Computed values

CdZnSi2P4 [I-4] by a learned potential, quasi-harmonic to first order, on a structure that the potential relaxed and DFT didn't → αL (directional avg., 300 K, ML potential) 4.4 ppm/°C, average linear CTE (300–1000 K, MLIP) 5.3 ppm/°C, mean Grüneisen constant at room temperature using a machine-learned force field 0.68, constant-volume temperature derivative of pressure at room temperature from a machine-learned force field 1.18 MPa/K, linear thermal expansion coefficient along the a axis at room temperature from a machine-learning potential 6.1 ppm/°C, coefficient of thermal expansion in the b direction at room temperature calculated with a machine learning interatomic potential 6.1 ppm/°C